DFT results

Zn2SiTe4 (space group I-42m) by r2SCAN+rVV10 -> mean electron effective mass 0.59 electron masses
LaLuO3 (space group P3m1), ε_biax = +1.6% in the (11-20) plane, all other strains zero by PBEsol -> mean electron effective mass 1.05 electron masses
WSe2 (space group P-6m2), P = 1.5 GPa by LDA -> mean electron effective mass 0.46 electron masses
CaMgC3 (space group Pmn21) by AM05 -> mean electron effective mass 0.59 electron masses
ordered In0.5Al0.5Se (space group P-1) by r2SCAN+rVV10 -> mean electron effective mass 0.32 electron masses
MgAl2SeS2Te (space group P1) by PBEsol -> mean electron effective mass 0.37 electron masses
NaMgMnCl6 (space group C2/c) by r2SCAN+U -> mean electron effective mass 10.00 electron masses
LaTlSeTe (space group R3m) by r²SCAN -> mean electron effective mass 1.13 electron masses
Lu4S3O4 (space group Amm2) by PBEsol -> mean electron effective mass 0.30 electron masses
Rb2AgCdF6 (space group I4/mmm) by r²SCAN -> mean electron effective mass 3.00 electron masses
KNa2NiO2 (space group P21/c) by r²SCAN -> mean electron effective mass 28.00 electron masses
Na2V3F8 (space group C2/m) by r2SCAN+U -> mean electron effective mass 0.60 electron masses
RbKF6 (space group C2/m) by r²SCAN -> mean electron effective mass 0.33 electron masses
Ba2HgB2S6 (space group C2/m) by r²SCAN -> mean electron effective mass 0.55 electron masses
Sr2ZrPdO6 (space group Fm-3m) by mBEEF (remark: doubtful) -> mean electron effective mass 0.38 electron masses
Dy3CoAlS7 (space group P63) by r²SCAN -> mean electron effective mass 7.20 electron masses